First-principles data

Formula & Symmetry & Case & Functional & Result \\
\hline
CaBi2HfO6 & R3 & Hf vacancy, in the growth that favours it most & r2SCAN with HSE06 band edges & defect formation energy of the -4 charge state for E$_F$ at the valence band edge 9.49 eV \\
matlockite-type lead bromide fluoride & - & - & r2SCAN+D4 & compression modulus 45 GPa \\